Simulation summary

1. K₃B₆O₁₀Br [R3m], Va_Br defect: r2SCAN with HSE06 band edges zero-phonon energy for hole capture at a centre of charge 0 4.61 eV, lattice reorganization energy λ (h⁺ capture, initial q = 0) 0.64 eV, ⟨ħω⟩ (h⁺ capture, initial q = 0) 52 meV, lower bound on the Huang–Rhys factor S for hole capture in charge state 0 12.3, classical activation energy for non-radiative capture of a hole by the defect with charge 0 6.13 eV, luminescence peak if a centre of charge 0 captures a hole radiatively 3.97 eV
2. TlBiTe2 [R-3m], interstitial Bi: r2SCAN+rVV10 with HSE06 band edges (remark: further charges may be stable) ZPL position for electron capture by a center of charge +3 0.36 eV, relaxation energy for electron capture in charge state +3 0.40 eV, average phonon energy ⟨ħω⟩ for electron trapping at a defect of charge +3 6 meV, HR factor S, lower limit (e⁻ capture, charge state +3) 71.2, classical ΔEb for nonradiative electron capture at charge +3 0.00 eV
3. Bi₃ScO₆ [R-3], Biᵢ defect: r2SCAN with HSE06 band edges (remark: further charges may be stable) zero-phonon energy for hole capture at a centre of charge -1 1.88 eV, lattice reorganization energy λ (h⁺ capture, initial q = -1) 0.89 eV, ⟨ħω⟩ (h⁺ capture, initial q = -1) 24 meV, classical activation energy for non-radiative capture of a hole by the defect with charge -1 0.27 eV, luminescence peak if a centre of charge -1 captures a hole radiatively 0.99 eV, free-to-bound emission linewidth at 300 K (hole capture in charge state -1) 0.52 eV
4. Si₂(CN₂)N₂ [Aea2], B_Si defect: r2SCAN with HSE06 band edges (remark: further charges may be stable) ZPL position for electron capture by a center of charge 0 4.00 eV, average phonon energy ⟨ħω⟩ for electron trapping at a defect of charge 0 102 meV